Simulation summary

Calculations on Zr4CN3 (space group Pm-3m) with PW91 yield an alloy formation enthalpy from the Fm3̄m parent compounds ZrN and ZrC of -28.24 meV per atom.